Calculations on SrTm$_{2}$Fe$_{6}$As$_{6}$ (No. 71) with DFT (PBE) yield a unit cell volume (30 atoms) of 485.1 Å³ and a volume per atom of 16.17 Å³.
Calculations on SrRhCu$_{2}$ (No. 166) with r2SCAN meta-GGA yield a unit cell volume (hexagonal axes, Z = 3) of 240.1 Å³ and a volume per atom of 20.01 Å³.
Calculations on ordered CsGe$_{0.5}$Si$_{0.5}$ (No. 15) with r2SCAN meta-GGA yield a unit cell volume (32 atoms) of 1288 Å³.
Calculations on Ta$_{2}$VSi$_{2}$ (No. 127) with r2SCAN meta-GGA yield a unit cell volume of 148.0 Å³, a number of atoms in the cell of 10 and a volume per atom of 14.80 Å³.
With DFT (PBE), we obtain for V$_{3}$FeCP$_{2}$ (No. 189) a unit cell volume (21 atoms) of 239.6 Å³ and a volume per atom of 11.41 Å³.
Calculations on NaLuW$_{2}$O$_{8}$ (No. 82) with r2SCAN meta-GGA yield a unit cell volume of 294.2 Å³ and a number of atoms in the cell of 24.
Calculations on Fe3Pt (I4/mmm) with r2SCAN meta-GGA yield a unit cell volume (8 atoms) of 105.0 Å³ and a volume per atom of 13.13 Å³.
Calculations on 3R-CuAlO$_{2}$ with DFT-LDA yield a unit cell volume (hexagonal axes) of 115.3 Å³ and a number of atoms in the cell of 12.
With SevenNet-l3i5 (machine-learned potential), we obtain for Ta4CN (P-3m1) a unit cell volume of 82.97 Å³ and a number of formula units Z of 1.
With r2SCAN meta-GGA, we obtain for Nd$_{2}$Ni$_{2}$In (No. 71) a unit cell volume (10 atoms) of 214.0 Å³ and a volume per atom of 21.40 Å³.
With r2SCAN+rVV10, we obtain for CaIn2 (P63/mmc) a unit cell volume (Z = 2) of 159.4 Å³ and a volume per atom of 26.56 Å³.
Calculations on HfZr2TiN (P4/mmm) with r2SCAN meta-GGA yield a unit cell volume of 87.55 Å³ and a number of atoms in the cell of 5.
Calculations on Sr2(SeO3)(SeO4) (P-1) with r2SCANh yield a unit cell volume (22 atoms) of 339.5 Å³.
Calculations on RuCu (No. 123) with DFT (PBE) yield a unit cell volume of 26.49 Å³ and a number of atoms in the cell of 2.
Calculations on La3PrO4Cl4 (I4mm) with MACE-MPA-0 (machine-learned potential) yield a unit cell volume of 466.4 Å³, a number of atoms in the cell of 24 and a volume per atom of 19.43 Å³.
Calculations on BaPd2As2 (P4/mmm) with r2SCAN meta-GGA yield a unit cell volume of 111.5 Å³ and a number of formula units Z of 1.